First-principles data

DFT (PBEsol) gives IrBiS [P213] a volume of the unit cell (12 atoms) of 230.7 Å³.
optPBE-vdW gives TaVMo2 [Cmmm] a volume of the unit cell of 126.8 Å³ and a number of atoms in the cell of 8.
DFT (PBEsol) gives AlInP2 [P-4m2, tetragonal] a volume of the unit cell (4 atoms) of 91.01 Å³.
r2SCAN meta-GGA gives BeSiO3 [Aem2, orthorhombic] a volume of the unit cell (Z = 4) of 209.6 Å³ and a volume per atom of 10.48 Å³.
r2SCAN+rVV10 predicts that C14H12MnN2O6 [P21/c] has a volume of the unit cell of 694.4 Å³ and a number of formula units Z of 2.
r2SCAN meta-GGA gives Pd2AgCu3 [P4/mmm, tetragonal] a volume of the unit cell of 81.46 Å³ and a number of atoms in the cell of 6.
r2SCAN+rVV10 predicts that Sn2CdO2Cl2 [C2/m, monoclinic] has a volume of the unit cell (Z = 2) of 294.9 Å³ and a volume per atom of 21.06 Å³.
r2SCAN+rVV10 predicts that Hg2AuSbF6 [P-31m, trigonal] has a volume of the unit cell (Z = 1) of 153.4 Å³ and a volume per atom of 15.34 Å³.
DFT (PBEsol) gives Heusler LiNi2Ge a volume of the unit cell of 175.3 Å³ and a number of formula units Z of 4.
r2SCAN meta-GGA gives Mn5Ru6Ge [Cmmm, orthorhombic] a volume of the unit cell of 321.4 Å³ and a number of formula units Z of 2.
r2SCAN meta-GGA predicts that Hf2NbAl [Cmcm, orthorhombic] has a volume of the unit cell of 308.6 Å³ and a number of atoms in the cell of 16.
DFT-LDA gives RbZnP [P-6m2] a volume of the unit cell (3 atoms) of 73.02 Å³ and a volume per atom of 24.34 Å³.
DFT-LDA gives TiPtS2Se2 [C2/m, monoclinic] a volume of the unit cell of 232.8 Å³ and a number of formula units Z of 2.
DFT (PBE) predicts that LiBa3Bi2 [I4/mmm, tetragonal] has a volume of the unit cell (Z = 4) of 938.6 Å³.
PET-MAD-S 1.6 (machine-learned potential) predicts that PbSiGe2 [P-4m2, tetragonal] has a volume of the unit cell (4 atoms) of 105.0 Å³.
DFT (PBE) gives Ru2HgSi [P4/mmm, tetragonal] a volume of the unit cell of 60.28 Å³ and a number of atoms in the cell of 4.